Computed values

Crystal	Space group	Functional	Absorptive part of the interband relative permittivity at 3 eV	Absorptive part of the interband relative permittivity at 5 eV
Ni5GaP	P4/mmm	r²SCAN	10	6.4